DFT results

Ba6Au5Sb in Immm | r2SCAN | energy above hull: 51 meV/atom | cohesive energy: 3.51 eV/atom | states at Fermi level: 0.74 per eV per atom | unenhanced Sommerfeld coefficient: 21.0 mJ/(mol K²) | density: 8.10 g/cm³ | formation energy with spin-orbit coupling: -0.838 eV/atom
tetragonal Ba2Zn4Ga3Si in P-4m2 | r2SCAN | energy above hull: 72 meV/atom | cohesive energy: 2.65 eV/atom | states at Fermi level: 0.44 per eV per atom | unenhanced Sommerfeld coefficient: 10.4 mJ/(mol K²) | density: 5.94 g/cm³
tetragonal ordered Zr0.5Ti2.5Mn2 in P4/mmm | r2SCAN | energy above hull: 30 meV/atom | cohesive energy: 4.27 eV/atom | states at Fermi level: 0.97 per eV per atom | unenhanced Sommerfeld coefficient: 11.40 mJ/(mol K²) | density: 6.11 g/cm³
rhombohedral Pd4Al3Si in R3 | r2SCAN | energy above hull: 3 meV/atom | cohesive energy: 4.80 eV/atom | states at Fermi level: 0.20 per eV per atom | unenhanced Sommerfeld coefficient: 3.68 mJ/(mol K²) | density: 7.81 g/cm³
monoclinic Sr2Ir2Ga3 in C2/m | r2SCAN | energy above hull: 24 meV/atom | cohesive energy: 4.37 eV/atom | states at Fermi level: 0.42 per eV per atom | unenhanced Sommerfeld coefficient: 6.93 mJ/(mol K²) | density: 8.53 g/cm³ | formation energy with spin-orbit coupling: -0.593 eV/atom
cubic GdMg3 in Fm-3m | r2SCAN | energy above hull: 17 meV/atom | cohesive energy: 2.39 eV/atom | states at Fermi level: 0.36 per eV per atom | unenhanced Sommerfeld coefficient: 3.40 mJ/(mol K²) | density: 3.88 g/cm³
CrGa2Al8 in C2/m | r2SCAN | energy above hull: 60 meV/atom | cohesive energy: 3.46 eV/atom | states at Fermi level: 0.34 per eV per atom | unenhanced Sommerfeld coefficient: 8.8 mJ/(mol K²) | density: 3.91 g/cm³
tetragonal MgAu6Sn in P4/mmm | r2SCAN | energy above hull: 65 meV/atom | cohesive energy: 3.37 eV/atom | states at Fermi level: 0.32 per eV per atom | unenhanced Sommerfeld coefficient: 6.08 mJ/(mol K²) | density: 15.11 g/cm³ | formation energy with spin-orbit coupling: -0.174 eV/atom
La2Fe2Al in Cmmm | r2SCAN | energy above hull: 232 meV/atom | cohesive energy: 4.12 eV/atom | states at Fermi level: 0.66 per eV per atom | unenhanced Sommerfeld coefficient: 7.75 mJ/(mol K²) | density: 5.99 g/cm³
cubic ZrIrCuAl in F-43m | r2SCAN | energy above hull: 74 meV/atom | cohesive energy: 5.77 eV/atom | states at Fermi level: 0.67 per eV per atom | unenhanced Sommerfeld coefficient: 6.32 mJ/(mol K²) | density: 9.99 g/cm³ | formation energy with spin-orbit coupling: -0.688 eV/atom
tetragonal La3Fe2P2N3 in I4/mmm | r2SCAN | energy above hull: 0.0 meV/atom | cohesive energy: 5.49 eV/atom | states at Fermi level: 0.18 per eV per atom | unenhanced Sommerfeld coefficient: 4.2 mJ/(mol K²) | density: 6.83 g/cm³
orthorhombic ordered YGa0.75Al0.25 in Pmm2 | r2SCAN | energy above hull: 2 meV/atom | cohesive energy: 4.27 eV/atom | states at Fermi level: 0.56 per eV per atom | unenhanced Sommerfeld coefficient: 2.64 mJ/(mol K²) | density: 5.06 g/cm³
CaCu3Ge in Cmcm | r2SCAN | energy above hull: 105 meV/atom | cohesive energy: 3.73 eV/atom | states at Fermi level: 0.43 per eV per atom | unenhanced Sommerfeld coefficient: 5.10 mJ/(mol K²) | density: 6.02 g/cm³
hexagonal Pd6SnSb2 in P-62m | r2SCAN | energy above hull: 17 meV/atom | cohesive energy: 4.12 eV/atom | states at Fermi level: 0.32 per eV per atom | unenhanced Sommerfeld coefficient: 6.75 mJ/(mol K²) | density: 10.74 g/cm³ | formation energy with spin-orbit coupling: -0.449 eV/atom
monoclinic Ba4Pt2Zn in Cm | r2SCAN | energy above hull: 80 meV/atom | cohesive energy: 3.58 eV/atom | states at Fermi level: 0.64 per eV per atom | unenhanced Sommerfeld coefficient: 10.50 mJ/(mol K²) | density: 6.50 g/cm³ | formation energy with spin-orbit coupling: -0.546 eV/atom
Sr3LaPd4 in P4/mmm | r2SCAN | energy above hull: 50 meV/atom | cohesive energy: 3.84 eV/atom | states at Fermi level: 0.35 per eV per atom | unenhanced Sommerfeld coefficient: 6.56 mJ/(mol K²) | density: 6.76 g/cm³
orthorhombic Sc2GaB2 in Cmmm | r2SCAN | energy above hull: 85 meV/atom | cohesive energy: 5.39 eV/atom | states at Fermi level: 0.28 per eV per atom | unenhanced Sommerfeld coefficient: 3.30 mJ/(mol K²) | density: 4.53 g/cm³
Ca4InBi in P4/mmm | r2SCAN | energy above hull: 32 meV/atom | cohesive energy: 2.85 eV/atom | states at Fermi level: 0.07 per eV per atom | unenhanced Sommerfeld coefficient: 0.96 mJ/(mol K²) | density: 3.64 g/cm³ | formation energy with spin-orbit coupling: -0.665 eV/atom
monoclinic Ba6S5Cl in C2/m | r²SCAN+rVV10 | energy above hull: 0.0 meV/atom | cohesive energy: 4.94 eV/atom | states at Fermi level: 0.23 per eV per atom | unenhanced Sommerfeld coefficient: 6.6 mJ/(mol K²) | density: 4.37 g/cm³
tetragonal TiNb14V in P4/mmm | r2SCAN | energy above hull: 22 meV/atom | cohesive energy: 6.20 eV/atom | states at Fermi level: 1.28 per eV per atom | unenhanced Sommerfeld coefficient: 48.5 mJ/(mol K²) | density: 8.18 g/cm³
tetragonal La4Co3In16 in P4/mmm | r2SCAN | energy above hull: 29 meV/atom | cohesive energy: 3.36 eV/atom | states at Fermi level: 0.27 per eV per atom | unenhanced Sommerfeld coefficient: 14.7 mJ/(mol K²) | density: 7.77 g/cm³
monoclinic Ba6Te3SeI2 in C2/m | r²SCAN+rVV10 | energy above hull: 11 meV/atom | cohesive energy: 4.21 eV/atom | states at Fermi level: 0.35 per eV per atom | unenhanced Sommerfeld coefficient: 10.0 mJ/(mol K²) | density: 5.17 g/cm³ | formation energy with spin-orbit coupling: -1.994 eV/atom
Zr2GaN in R-3m | r2SCAN | energy above hull: 109 meV/atom | cohesive energy: 5.98 eV/atom | states at Fermi level: 0.35 per eV per atom | unenhanced Sommerfeld coefficient: 3.32 mJ/(mol K²) | density: 6.88 g/cm³
Sc4Hf2Sn3C3 in C2/c | r2SCAN | energy above hull: 30 meV/atom | cohesive energy: 5.95 eV/atom | states at Fermi level: 0.30 per eV per atom | unenhanced Sommerfeld coefficient: 8.4 mJ/(mol K²) | density: 7.19 g/cm³ | formation energy with spin-orbit coupling: -0.830 eV/atom
Hf2RhAu3 in P4mm | r2SCAN | energy above hull: 0.0 meV/atom | cohesive energy: 5.45 eV/atom | states at Fermi level: 0.43 per eV per atom | unenhanced Sommerfeld coefficient: 6.12 mJ/(mol K²) | density: 16.37 g/cm³ | formation energy with spin-orbit coupling: -0.744 eV/atom
monoclinic Pt2CrS6 in C2/m | r²SCAN+rVV10 | energy above hull: 76 meV/atom | cohesive energy: 4.34 eV/atom | states at Fermi level: 0.36 per eV per atom | unenhanced Sommerfeld coefficient: 7.56 mJ/(mol K²) | density: 6.19 g/cm³ | formation energy with spin-orbit coupling: -0.518 eV/atom
tetragonal Ti5AlSb2 in I4/mcm | r2SCAN | energy above hull: 0.0 meV/atom | cohesive energy: 4.58 eV/atom | states at Fermi level: 0.69 per eV per atom | unenhanced Sommerfeld coefficient: 12.96 mJ/(mol K²) | density: 5.95 g/cm³ | formation energy with spin-orbit coupling: -0.567 eV/atom
orthorhombic FeAsSe in Pmn21 | r2SCAN | energy above hull: 53 meV/atom | cohesive energy: 3.59 eV/atom | states at Fermi level: 0.09 per eV per atom | unenhanced Sommerfeld coefficient: 0.63 mJ/(mol K²) | density: 7.14 g/cm³; vs experiment: FeAsSe (arsenopyrite type, P21/c): density 7.24 g/cm³ (298 K, X-ray density)
cubic Ti7GaN2 in Fm-3m | r2SCAN | energy above hull: 71 meV/atom | cohesive energy: 5.47 eV/atom | states at Fermi level: 0.74 per eV per atom | unenhanced Sommerfeld coefficient: 17.4 mJ/(mol K²) | density: 5.11 g/cm³
Ca2Ag4Zn3Al in P-4m2 | r2SCAN | energy above hull: 55 meV/atom | cohesive energy: 2.57 eV/atom | states at Fermi level: 0.46 per eV per atom | unenhanced Sommerfeld coefficient: 10.9 mJ/(mol K²) | density: 6.02 g/cm³
orthorhombic LaY2Mg in Immm | r2SCAN | energy above hull: 47 meV/atom | cohesive energy: 3.49 eV/atom | states at Fermi level: 1.29 per eV per atom | unenhanced Sommerfeld coefficient: 12.20 mJ/(mol K²) | density: 4.40 g/cm³
orthorhombic LaFe2Al in Pmma | r2SCAN | energy above hull: 68 meV/atom | cohesive energy: 4.38 eV/atom | states at Fermi level: 0.59 per eV per atom | unenhanced Sommerfeld coefficient: 5.60 mJ/(mol K²) | density: 6.02 g/cm³